DFT results

Task: estimate the DFT (LDA) result for In2GaPBi2 (I-4m2).
Answer: unit cell volume 364.6 Å³, number of atoms in the cell 12 and volume per atom 30.38 Å³

Task: estimate the DFT-PBE result for cubic AlPt3.
Answer: unit cell volume (Z = 1) 60.09 Å³

Q: What does DFT-r2SCAN give for Ca4Sr2GeO8 (I4/mmm)?
A: The conventional cell volume (30 atoms) is 447.2 Å³.

Task: estimate the DFT-r2SCAN result for Ir2ScO6 (P-31m).
Answer: unit cell volume 102.0 Å³, number of formula units Z 1 and volume per atom 11.33 Å³

Task: estimate the r2SCAN+rVV10 result for LaSr2N2 (R-3m).
Answer: volume of the conventional unit cell (hexagonal axes, 15 atoms) 371.6 Å³ and volume per atom 24.77 Å³

Q: What does r2SCAN0 give for spinel nickel chromite (Fd-3m)?
A: The unit cell volume is 569.5 Å³, the number of formula units Z is 8 and the volume per atom is 10.17 Å³.

Q: What does PET-OMat-S (machine-learned potential) give for GaInNAs (R3m)?
A: The cell volume V (hexagonal axes, Z = 3) is 234.1 Å³ and the volume per atom is 19.51 Å³.

Q: What does r2SCAN+rVV10 give for Sn2Ni (Fm-3m)?
A: The volume of the conventional unit cell (Z = 4) is 237.7 Å³.

Task: estimate the PET-MAD-S 1.6 (machine-learned potential) result for AlB3N2P2 (Cm).
Answer: unit cell volume 161.5 Å³, number of atoms in the cell 16 and volume per atom 10.09 Å³

Task: estimate the DFT-r2SCAN result for Hf3ZrSn2C2 (P3m1).
Answer: unit-cell volume 140.1 Å³ and number of atoms in the cell 8

Q: What does DFT-PBEsol give for Ga2Zn2La3 (C2/m)?
A: The unit cell volume (Z = 2) is 333.5 Å³.

Task: estimate the DFT-HSE06 result for Zr2RbN3 (I4/mmm).
Answer: volume of the conventional unit cell 190.7 Å³ and number of formula units Z 2

Task: estimate the r2SCAN+U+rVV10 result for Mn2F5 (C2/c).
Answer: unit cell volume (Z = 4) 367.1 Å³

Q: What does r2SCAN+D3(BJ)-ATM give for delafossite YCuO2 (R-3m)?
A: The volume of the unit cell (hexagonal axes, Z = 3) is 182.4 Å³.

Q: What does optB88-vdW give for Hf4Si2CN (P-3m1)?
A: The unit cell volume (Z = 1) is 122.1 Å³.

Task: estimate the MACE-MPA-0 (machine-learned potential) result for GaZnCo2Pt2Hf2 (P-4m2).
Answer: cell volume (8 atoms) 120.9 Å³

Q: What does PET-OMat-S (machine-learned potential) give for VTiO4 (P21/c)?
A: The unit cell volume (12 atoms) is 126.0 Å³ and the volume per atom is 10.50 Å³.

Task: estimate the DFT-PBE result for Sc3Y2Al3N8 (Cm).
Answer: volume of the unit cell 371.2 Å³ and number of formula units Z 2

Task: estimate the DFT-r2SCAN result for Nb7Zr (P4/mmm).
Answer: cell volume 148.6 Å³ and number of formula units Z 1

Task: estimate the DFT-PBEsol result for VPd2Ni2 (C2/m).
Answer: conventional cell volume 124.9 Å³ and number of formula units Z 2

Task: estimate the DFT-PBEsol result for manganese selenide (P63/mmc) (remark: not the ground state).
Answer: conventional cell volume (4 atoms) 69.49 Å³

Task: estimate the DFT-r2SCAN result for Ni9YLa2 (R-3m).
Answer: volume of the unit cell (hexagonal axes) 530.3 Å³ and number of atoms in the cell 36

Q: What does DFT-r2SCAN give for La2PdAu (Pmma)?
A: The unit cell volume is 213.5 Å³ and the number of atoms in the cell is 8.

Q: What does r2SCAN+D3(BJ) give for MgAl2Se4 (R-3m)?
A: The unit cell volume (hexagonal axes, 21 atoms) is 498.7 Å³ and the volume per atom is 23.75 Å³.